Simulation summary

[DFT (PBE)] YInAl2N4 (space group Cm): unit cell volume (16 atoms) = 184.5 Å³
[r2SCAN+SOC] WTaMo4 (space group Cmmm): unit cell volume = 192.0 Å³, number of atoms in the cell = 12, volume per atom = 16.00 Å³
[r2SCAN+rVV10] fluorite-type CoSi2: unit cell volume (12 atoms) = 149.4 Å³, volume per atom = 12.45 Å³
[DFT (PBEsol)] alpha-ThSi2-type SrSi2: unit cell volume = 264.3 Å³, number of formula units Z = 4
[DFT (r2SCAN)] Au1 La2 Mn3 Si4 (space group P-4m2) (remark: doubtful): unit cell volume = 189.5 Å³, number of atoms in the cell = 10
[r2SCAN+D3] ThCr2Si2-type LaPd2As2: unit cell volume = 192.1 Å³, number of atoms in the cell = 10, volume per atom = 19.21 Å³
[rev-vdW-DF2] MnS2 (space group P-3m1): unit cell volume = 50.86 Å³, number of formula units Z = 1
[DFT (r2SCAN)] LiCuS4 (space group P21/c): unit cell volume = 202.2 Å³, number of atoms in the cell = 12, volume per atom = 16.85 Å³
[hybrid DFT (HSE06)] In4 Mo1 (space group Im-3m): unit cell volume (10 atoms) = 255.8 Å³, volume per atom = 25.58 Å³
[hybrid DFT (HSE06)] La2 Mg1 Mn1 O6 (space group R-3): unit cell volume (hexagonal axes, 30 atoms) = 346.9 Å³
[DFT (PBE)] antiferrodistortive SrTiO3: unit cell volume (Z = 4) = 244.5 Å³
[DFT (PBEsol)] LuPd2Si2 (space group I4/mmm): unit cell volume (Z = 2) = 162.5 Å³
[DFT (PBEsol)] AgCd2AlSe4 (space group Amm2) (remark: doubtful: it relaxed to a cell whose proportions differ from the given one's by over 8%): unit cell volume = 424.5 Å³, number of atoms in the cell = 16
[DFT (PBEsol)] Mo1 O6 W1 (space group P-1): unit cell volume = 213.8 Å³, number of formula units Z = 2
[DFT (PBEsol)] Ge6 Pd1 Y2 (space group Amm2): unit cell volume (18 atoms) = 350.9 Å³, volume per atom = 19.50 Å³
[DFT (r2SCAN)] Co2 O35 Sc2 Sr15 Ti6 (space group P-1): unit cell volume (Z = 1) = 779.4 Å³
[DFT (PBEsol)] thortveitite-type Y2Si2O7: unit cell volume (22 atoms) = 284.9 Å³
[HSE12s] Rb2MoO2S2 (space group C2/c): unit cell volume (Z = 4) = 745.7 Å³
[DFT (r2SCAN)] Ag1 Ca2 Si1 (space group Imma): unit cell volume = 401.9 Å³, number of atoms in the cell = 16, volume per atom = 25.12 Å³
[r2SCAN+U] Li2 O5 V3 (space group C2/m): unit cell volume (20 atoms) = 178.8 Å³
[SevenNet-l3i5 (machine-learned potential)] Co1 Ni2 Pd3 Ti6 (space group Cmmm) (remark: doubtful: it relaxed to a cell whose proportions differ from the given one's by over 8%): unit cell volume = 354.4 Å³, number of formula units Z = 2
[DFT (r2SCAN)] Al1 Pt5 (space group Cmmm): unit cell volume (Z = 2) = 179.2 Å³
[PET-MAD-S 1.6 (machine-learned potential)] Mo1 S12 W3 (space group P4) (remark: doubtful: it relaxed to a cell whose proportions differ from the given one's by over 8%): unit cell volume (16 atoms) = 361.2 Å³, volume per atom = 22.57 Å³
[PET-MAD-S 1.6 (machine-learned potential)] Nb1 Si2 Ti1 (space group Immm): unit cell volume (8 atoms) = 120.9 Å³, volume per atom = 15.11 Å³